Calculations on AgInGeSe4 (space group I-4) with r²SCAN + SOC yield a 900 K thermoelectric power (TEP) without doping of -629 μV/K.